| compound | symmetry | method | remark | result |
|---|---|---|---|---|
| CaAlO2 | P1 | r2SCAN meta-GGA | - | net moment m per formula unit 0.00 μ_B |
| cubic V₃Be | Pm-3n, cubic | r2SCAN meta-GGA | - | M_tot 0.00 μB per formula unit |
| tetragonal MgBeSn₂P₄ | I-4, tetragonal | HSE06 hybrid DFT | - | magnetic moment 0.00 μB/formula unit |
| ideal β-cristobalite gallium(III) phosphate | - | GGA-PBE | - | net magnetic moment 0.00 μB per formula unit |
| cubic TeO₂ (tellurium(IV) oxide) | Ia-3, cubic | HSE06 hybrid DFT | - | net moment per formula unit 0.00 μB |
| tetragonal IrCo₂Al | P4/mmm, tetragonal | PW91 | doubtful; another spin order may be lower | total spin moment per formula unit 0.62 μB |
| rhombohedral MnCl₃ (manganic chloride) | R-3, rhombohedral | HSEsol | - | net magnetic moment 4.0 μB per formula unit |
| tetragonal NpSbSe | P4/nmm, tetragonal | HSE06 hybrid DFT | another spin order may be lower | total magnetic moment 3.92 μB/formula unit |
| tetragonal CuIr₂O₆ | P4₂/mnm, tetragonal | r2SCAN+U | - | magnetic moment per formula unit 0.00 μB |
| orthorhombic K₂O (dipotassium monoxide) | Pnma, orthorhombic | r2SCAN meta-GGA | - | net moment m per formula unit 0.00 μ_B |
| BaSrCu2 | R3m | r2SCAN+rVV10 | - | magnetic moment 0.00 μB per formula unit |
| ErSc3O6 | Ibca | r2SCAN meta-GGA | 4f moments left out | net magnetic moment 0.00 μB/formula unit |
| L12-ordered CoNi₃ | - | r2SCAN meta-GGA | - | magnetic moment per formula unit 4.18 μB |
| Fe5S4 | I4/m | SOGGA | another spin order may be lower | total magnetic moment 4.32 μB per formula unit |
| trigonal Co₂Ga₂Se₅ | P-3m1, trigonal | v2-sregTM | another spin order may be lower | total spin moment per formula unit 2.00 μB |
| monoclinic BaTi₅O₁₁ (barium pentatitanate) | P2₁/c, monoclinic | r2SCAN+rVV10 | - | total magnetic moment 0.00 μB/formula unit |
| monoclinic Zn₃Al₂Te₆ | C2, monoclinic | r2SCAN+rVV10 | - | total magnetic moment per formula unit 0.00 μB |
| Cr3Rh3S8 | P-1 | r2SCAN meta-GGA | - | M_tot 0.00 μB per formula unit |
| tetragonal Th₃Sn₂O₈ | I4/mmm, tetragonal | r2SCAN+rVV10 | - | total spin moment 0.00 μB per formula unit |
| cubic LiMgPdSn | F-43m, cubic | r2SCAN meta-GGA | - | total spin moment 0.00 μB/formula unit |
| monoclinic Na₂PbNpI₈ | P2/m, monoclinic | r2SCAN+U | - | total spin moment 0.00 μB/formula unit |
| Ni2Co3Al3 | P4mm | WC | another spin order may be lower | magnetic moment 3.43 μB/formula unit |
| rhombohedral Ba₄YCuW₂O₁₂ | R-3m, rhombohedral | r2SCAN meta-GGA | - | net moment m per formula unit 0.00 μ_B |
| monoclinic Li₄AgI₅ | Cc, monoclinic | GGA-PBE | - | total magnetic moment 0.00 μB per formula unit |